Calculated properties

GaHf2In3Pd6 (Cmmm) by SevenNet-l3i5 (machine-learned potential) → unit cell volume (24 atoms) 432.1 Å³
A15 IrTi3 by r²SCAN → unit cell volume 124.7 Å³, number of formula units Z 2, volume per atom 15.58 Å³
MgHgSe2 (Cm) by MS1 → unit cell volume 446.6 Å³, number of formula units Z 4
InZr2As (Cm) by optPBE-vdW → unit cell volume (Z = 2) 183.2 Å³, volume per atom 22.90 Å³
CuAu-ordered AlInAs2 by HSE → unit cell volume 102.0 Å³, number of formula units Z 1
AlPGeS (P3m1) by HSE06+D3 → unit cell volume 88.98 Å³, number of atoms in the cell 4
AgPt4 (R-3m) by r²SCAN → unit cell volume (hexagonal axes, 15 atoms) 233.7 Å³, volume per atom 15.58 Å³
Be12Ta3Mg2C10 (P4/mmm) by GGA-PBEsol → unit cell volume 224.1 Å³, number of formula units Z 1
O3-CoNaO2 (R-3m) by GGA-PBE → unit cell volume (hexagonal axes) 117.2 Å³, number of formula units Z 3, volume per atom 9.767 Å³
Be4Ti3B4 (I4/mmm) by GGA-PBEsol → unit cell volume 193.6 Å³, number of formula units Z 2
Ir2ErSi2 (P4/nmm) by GGA-PBE → unit cell volume (10 atoms) 166.5 Å³, volume per atom 16.65 Å³
ErCl3 (C2/m) by r2SCAN+rVV10 → unit cell volume 463.8 Å³, number of atoms in the cell 16
WTa3SeTe7 (R3m) by rev-vdW-DF2 → unit cell volume (hexagonal axes) 929.2 Å³, number of atoms in the cell 36
Pt2NdGe2 (I4/mmm) by r²SCAN (remark: doubtful: the cell isn't fully relaxed) → unit cell volume 194.5 Å³, number of atoms in the cell 10, volume per atom 19.45 Å³
Fe3Ru3TiHf2Ge3 (Imm2) by r²SCAN → unit cell volume 329.5 Å³, number of formula units Z 2
Zn2RhY3 (P4/mmm) by PET-OMat-S (machine-learned potential) → unit cell volume (6 atoms) 131.6 Å³
Mo2VO6 (P4_2/mnm) by r2SCAN+U → unit cell volume 197.6 Å³, number of formula units Z 2
zincblende HgTe by r2SCAN+rVV10 → unit cell volume 277.9 Å³, number of formula units Z 4, volume per atom 34.74 Å³
Ag2S (P212121) by r²SCAN → unit cell volume 219.5 Å³, number of formula units Z 4
MgScGa (Pnma) by GGA-PBEsol → unit cell volume 234.7 Å³, number of formula units Z 4, volume per atom 19.56 Å³
ZnNiFe2 (P4mm) by r²SCAN → unit cell volume 47.44 Å³, number of formula units Z 1
CdPb2SeTe2 (P3m1) by PET-MAD-S 1.6 (machine-learned potential) → unit cell volume (Z = 1) 184.7 Å³
SnIn3 (Cmmm) by GGA-PBE → unit cell volume 221.1 Å³, number of formula units Z 2
Pa2HfSiN2 (Pmmn) by r²SCAN → unit cell volume 1128 Å³, number of atoms in the cell 72
CoMgAs (Pnma) by r²SCAN → unit cell volume (12 atoms) 173.2 Å³, volume per atom 14.44 Å³
Sn2Ca (R-3m) by PET-MAD-S 1.6 (machine-learned potential) → unit cell volume (hexagonal axes) 285.4 Å³, number of formula units Z 3
BiSbTe3 (Cm) by PBE+D3(BJ) → unit cell volume 976.1 Å³, number of formula units Z 6, volume per atom 32.54 Å³
Sn2CdPbTe4 (Pmmm) by PET-MAD-S 1.6 (machine-learned potential) → unit cell volume 255.9 Å³, number of formula units Z 1
C26H30Co2N16O6 (P-1) by r2SCAN+rVV10 → unit cell volume (Z = 1) 765.6 Å³
Zr2SnS2Se4 (C2) by rVV10 → unit cell volume 463.3 Å³, number of formula units Z 2
NbNO (C2/m) by DFT-LDA → unit cell volume 317.6 Å³, number of formula units Z 8, volume per atom 13.23 Å³
RbAuBr2 (Pnma) by r2SCAN+rVV10 → unit cell volume 527.5 Å³, number of formula units Z 4